Task: estimate the G0W0@r²SCAN, before the exciton result for the hafnium tin oxide Hf3SnO8 in P2.
Answer: calculated G0W0 band gap without excitonic effects 6.05 eV